Simulation summary

When Ga4InAs5 (space group I-4) is calculated with PET-OMat-S (machine-learned potential), the conventional cell volume is 498.1 Å³, the number of formula units Z is 2 and the volume per atom is 24.91 Å³. When GaPdMn2 (space group I4/mmm, No. 139) is calculated with r2SCAN meta-GGA, the conventional cell volume is 228.0 Å³, the number of formula units Z is 4 and the volume per atom is 14.25 Å³. When Pt4Zn3Ga (space group I4/mmm) is calculated with r2SCAN meta-GGA, the conventional cell volume is 228.3 Å³ and the number of atoms in the cell is 16. When Fe2Nb4Ge (space group Cmmm, No. 65) is calculated with DFT (PBEsol), the conventional cell volume (Z = 2) is 207.8 Å³ and the volume per atom is 14.84 Å³. When Pt2Si (space group I4/mmm) is calculated with DFT-LDA, the conventional cell volume (Z = 2) is 89.84 Å³. When BiLa4SeS2 (space group P2/m, No. 10) is calculated with r²SCAN+rVV10, the conventional cell volume is 229.0 Å³, the number of formula units Z is 1 and the volume per atom is 28.62 Å³. We ran DFT (PBEsol) on Ir3RbO6 (space group C2/m, No. 12) and found that its conventional cell volume is 327.1 Å³ and its number of formula units Z is 2. We ran N12 on AlSc2N (space group P63/mmc, No. 194) and found that its conventional cell volume (8 atoms) is 125.2 Å³. When SiSn (space group F-43m) is calculated with DFT (PBE), the conventional cell volume is 223.4 Å³, the number of atoms in the cell is 8 and the volume per atom is 27.93 Å³. When AlAg2La2 (space group Immm, No. 71) is calculated with BEEF-vdW, the conventional cell volume (Z = 2) is 263.4 Å³ and the volume per atom is 26.34 Å³. When Bi4Sb2S3 (space group P-3m1, No. 164) is calculated with DFT-LDA, the conventional cell volume (9 atoms) is 241.4 Å³. When SnRuIrTi (space group I-4m2, No. 119) is calculated with SevenNet-0 (machine-learned potential) (remark: doubtful: it relaxed to a cell whose proportions differ from the given one's by over 8%), the conventional cell volume (8 atoms) is 127.6 Å³. When ZnSnPbTe3 (space group I4mm, No. 107) is calculated with HSEsol+SOC, the conventional cell volume (12 atoms) is 353.0 Å³. When Bi3Ca4Sb (space group P3m1, No. 156) is calculated with DFT (PBEsol), the conventional cell volume is 260.0 Å³ and the number of formula units Z is 1. When ZnCdMg6Se8 (space group P4/mmm, No. 123) is calculated with MACE-MPA-0 (machine-learned potential), the conventional cell volume is 337.8 Å³ and the number of formula units Z is 1. When InGaB2N3Sb (space group Cm) is calculated with HSEsol, the conventional cell volume is 255.9 Å³, the number of formula units Z is 2 and the volume per atom is 15.99 Å³. When antiperovskite Ca3GeN is calculated with r2SCAN meta-GGA, the conventional cell volume is 110.0 Å³, the number of formula units Z is 1 and the volume per atom is 22.01 Å³. When MnCsF6 (space group R-3m, No. 166) is calculated with r2SCAN meta-GGA (remark: doubtful), the conventional cell volume (hexagonal axes) is 407.5 Å³ and the number of atoms in the cell is 24. We ran DFT (PBEsol) on NbAu3S3Se (space group R3m, No. 160) and found that its conventional cell volume (hexagonal axes) is 607.9 Å³ and its number of atoms in the cell is 24. When GaK4Br5 (space group I4, No. 79) is calculated with DFT (PBEsol), the conventional cell volume (Z = 2) is 679.8 Å³ and the volume per atom is 33.99 Å³. When Ga5Mo2 (space group P4/mbm, No. 127) is calculated with SevenNet-0 (machine-learned potential), the conventional cell volume is 232.8 Å³, the number of atoms in the cell is 14 and the volume per atom is 16.63 Å³. We ran r2SCAN meta-GGA on Ga2AgS3Cl (space group Cm, No. 8) and found that its conventional cell volume is 327.6 Å³ and its number of atoms in the cell is 14. When SiZrTa2O8 (space group P-4m2, No. 115) is calculated with DFT (PBE), the conventional cell volume (12 atoms) is 129.7 Å³. When Y2Mo4O15 (space group P21/c) is calculated with HSE06 hybrid DFT, the conventional cell volume is 682.1 Å³, the number of formula units Z is 2 and the volume per atom is 16.24 Å³.